Computed values

Formula & Space group & Functional & Volume of the conventional unit cell [Å³] & Number of formula units Z \\
\hline
Cu3AsTe4 & I-42m & DFT-r2SCAN & 423.9 & 2 \\